{"compound": "melt-quenched amorphous SiNH (atomic ratio Si:N:H = 54:36:10, 2.268 g/cc)", "method": "r²SCAN", "remark": "a learned potential made the glass", "ε(0)": 10.107}
{"compound": "amorphous Al69Si23La8 oxide", "method": "r²SCAN", "remark": "a learned potential made the glass", "ε(0)": 8.565}
{"compound": "melt-quenched amorphous Ge0.47Se0.28Te0.25", "method": "r²SCAN", "remark": "a learned potential made the glass", "ε(0)": 23.199}
{"compound": "melt-quenched amorphous In0.43Zn0.28Ga0.2Hf0.09Ox", "method": "r²SCAN", "remark": "a learned potential made the glass", "ε(0)": 15.013}
{"compound": "melt-quenched amorphous aluminum silicon boron magnesium oxynitride (Al0.38Si0.31B0.16Mg0.15O0.962N0.412)", "method": "r²SCAN", "remark": "a learned potential made the glass", "ε(0)": 7.53}
{"compound": "melt-quenched amorphous SiNH (atomic ratio Si:N:H = 50:34:16, 2.310 g/cc)", "method": "r²SCAN", "remark": "a learned potential made the glass", "ε(0)": 8.645}
{"compound": "melt-quenched amorphous aluminum hafnium silicon oxynitride (Al0.66Hf0.28Si0.06O1.256N0.276)", "method": "r²SCAN", "remark": "a learned potential made the glass", "ε(0)": 11.890}
{"compound": "melt-quenched amorphous BH (atomic ratio B:H = 59:41, 1.820 g/cc)", "method": "r²SCAN", "remark": "a learned potential made the glass", "ε(0)": 7.898}